1. AgS<sub>2</sub> (Pa-3): r²SCAN+rVV10, harmonic, at constant volume constant-volume heat capacity at 298 K (r2SCAN, harmonic approximation) 68.4 J/(mol K)
2. B20 PdAl: r²SCAN, harmonic, at constant volume constant-volume heat capacity at 298 K (r2SCAN, harmonic approximation) 45.4 J/(mol K)
3. Ni6GeSi (Fm-3m): r²SCAN, harmonic, at constant volume constant-volume heat capacity at 298 K (r2SCAN, harmonic approximation) 181.6 J/(mol K)
4. TlPm2I2 (R-3m): r²SCAN+rVV10, harmonic, at constant volume constant-volume heat capacity at 298 K (r2SCAN, harmonic approximation) 122.5 J/(mol K)
5. NdRu2B2 (No. 70): r²SCAN, harmonic, at constant volume constant-volume heat capacity at 298 K (r2SCAN, harmonic approximation) 101.0 J/(mol K)
6. anti-CdI2-type Ti<sub>2</sub>O: r²SCAN, harmonic, at constant volume constant-volume heat capacity at 298 K (r2SCAN, harmonic approximation) 61.5 J/(mol K)
7. Hf<sub>3</sub>ZnO (Cmcm): r²SCAN, harmonic, at constant volume constant-volume heat capacity at 298 K (r2SCAN, harmonic approximation) 114.5 J/(mol K)
8. RbB<sub>6</sub> (Pm-3m): r²SCAN, harmonic, at constant volume constant-volume heat capacity at 298 K (r2SCAN, harmonic approximation) 102.9 J/(mol K)